Calculated properties

crystal & space group & functional & result \\
\hline
Ti6IrZn & Pm-3 & r²SCAN & average spin moment per Ti atom including induced moments 0.61 μ_B \\
ZrSiTe–PtSe2 monolayer interface & - & r2SCAN+rVV10 & work per unit area to rigidly separate the interface 0.284 J/m^2; sheet-to-surface distance 3.452 Å; WF of the contact 4.904 eV; vacuum level shift on adding the 2D layer 0.171 eV \\
ScAl7N8 & Cm & r²SCAN & coefficient of thermal expansion (CTE) in the a direction at 300 K 2.5 ppm/°C; αb (300 K) 3.3 ppm/°C; c-axis CTE at 300 K 3.1 ppm/°C \\
ScAl3N4 (010) [wurtzite (11-20)] on a CuAlS2 (101) substrate & - & r2SCAN+rVV10 with HSE06 band edges & hole barrier from ScAl3N4 into CuAlS2 -0.765 eV; electron barrier from CuAlS2 into ScAl3N4 1.14 eV \\
tetragonal Ag2GaSnSe4 & #82 & r2SCAN+rVV10 & net magnetization 0.06 μB per atom \\
CoP4O12 & C2/c & r2SCAN+U & 3d-projected electron count per Co site in the occupied bands 6.7; centroid of the occupied Co 3d PDOS (E_VBM = 0) -4.56 eV; 3p-projected electron count per P site in the occupied bands 1.1; centroid of the occupied P 3p PDOS (E_VBM = 0) -5.75 eV; 2p-projected electron count per O site in the occupied bands 4.9; centroid of the occupied O 2p PDOS (E_VBM = 0) -2.94 eV \\
Gd2Cl3 & C2/m & r2SCAN+rVV10 and HSE06 & ε_inf 6.43; ionic contribution to the dielectric constant 3.28; refractive index 2.54; double refraction 0.628; optical reflectivity at photon energies below Eg 0.189; electronic contribution to the polarizability 20.4 Å³ per formula unit \\
orthorhombic TiNb4Mo3 & #47 & r²SCAN & V/N 16.8 Å³ per atom \\